r²SCAN+U run on Cu₅FeAlRh₅O₁₃ in P3m1 finished: E_form = -1.17 eV per atom
PET-OMat-S (machine-learned potential) run on SrCuSn₂ in Cmcm finished: E_form = -0.44 eV per atom
r²SCAN+D3(BJ) run on CuNCO in P2₁/m finished: E_form = -0.34 eV per atom
r²SCAN run on Ca₂YS₃ in P-3m1 finished: E_form = -2.38 eV per atom
HSE06 run on Co₄P₄SeS₃ in R3 finished: E_form = -0.56 eV per atom
PBEsol run on Cs₂PtTeO₆ in P-3m1 finished: E_form = -1.27 eV per atom
PBEsol run on LiNiMo₂N₄ in Pbcm finished: E_form = -0.54 eV per atom
HSE06 run on Be2CuScTe4 in Ama2 finished: E_form = -0.60 eV per atom
MACE-MPA-0 (machine-learned potential) run on Cu₂Ir in Cmcm finished: E_form = 0.15 eV per atom
r²SCAN+U run on Li₂FeO₃ in P2₁/c finished: E_form = -1.86 eV per atom
r²SCAN+U+rVV10 run on Tl3MoCl7 in Cm finished: E_form = -1.11 eV per atom
r²SCAN run on Sr₂LaPtO₆ in P2₁/c finished: E_form = -2.39 eV per atom